With DFT-r2SCAN, we obtain for orthorhombic Cs₂TeO₄ (caesium tellurate) (Pnma) a hole mass (along a) of 8.4 m_e, a hole mass (along b) of 23 m_e and a hole mass (along c) of 41 m_e.

Calculations on Na3BiCr2S6 (C2/m) with DFT-r2SCAN yield a hole mass (at 7° from the normal to the bc plane) of 2.0 m_e, a hole mass (at 7° from c) of 3.9 m_e and a hole mass (along b) of 4.5 m_e.

With DFT-r2SCAN, we obtain for orthorhombic CrMgYS₄ (Imma) a hole mass (along b) of 0.86 m_e, a hole mass (along c) of 3.8 m_e and a hole mass (along a) of 4.3 m_e.

With DFT-r2SCAN, we obtain for rhombohedral NbTaLi₂O₆ (R3) a hole mass (in the ab plane) of 2.9 m_e and a hole mass (along c) of 3.9 m_e.